Simulation summary

| compound | functional | remark | n(1550 nm) |
|---|---|---|---|
| glassy Ga<sub>6</sub>Se<sub>94</sub> | r2SCAN with HSE06's shift | a learned potential made the glass | 2.638 |
| glassy Ge<sub>20</sub>Sb<sub>20</sub>Si<sub>14</sub>Te<sub>46</sub> | r2SCAN with HSE06's shift | a learned potential made the glass | 4.437 |
| glassy Ge<sub>28</sub>Te<sub>72</sub> | r2SCAN with HSE06's shift | a learned potential made the glass | 4.668 |
| glassy Si<sub>21</sub>Sb<sub>17</sub>Te<sub>62</sub> | r2SCAN with HSE06's shift | a learned potential made the glass | 3.529 |
| glassy Sb<sub>25</sub>Te<sub>38</sub>Se<sub>37</sub> | r2SCAN with HSE06's shift | a learned potential made the glass | 4.320 |
| amorphous As13Se56S31 | r2SCAN with HSE06's shift | a learned potential made the glass | 2.490 |
| amorphous As43Sb19Se38 | r2SCAN with HSE06's shift | a learned potential made the glass | 3.442 |
| glassy Si<sub>40</sub>Ge<sub>16</sub>Te<sub>44</sub> | r2SCAN with HSE06's shift | a learned potential made the glass | 3.765 |
| glassy Ge<sub>14</sub>Si<sub>6</sub>Te<sub>61</sub>Se<sub>19</sub> | r2SCAN with HSE06's shift | a learned potential made the glass | 3.954 |
| amorphous Sb37Te63 | r2SCAN with HSE06's shift | a learned potential made the glass | 5.182 |
| glassy Ge<sub>44</sub>In<sub>11</sub>Se<sub>26</sub>Te<sub>19</sub> | r2SCAN with HSE06's shift | a learned potential made the glass | 4.466 |
| amorphous Ge35Sb24Te29S12 | r2SCAN with HSE06's shift | a learned potential made the glass | 4.665 |
| glassy Ge<sub>19</sub>In<sub>11</sub>Se<sub>70</sub> | r2SCAN with HSE06's shift | a learned potential made the glass | 2.576 |
| amorphous Ge48Ag13Te26Se13 | r2SCAN with HSE06's shift | a learned potential made the glass | 4.593 |
| glassy Ge<sub>24</sub>Se<sub>63</sub>S<sub>7</sub>Te<sub>6</sub> | r2SCAN with HSE06's shift | a learned potential made the glass | 2.490 |
| glassy As<sub>23</sub>Se<sub>42</sub>Te<sub>35</sub> | r2SCAN with HSE06's shift | a learned potential made the glass | 3.671 |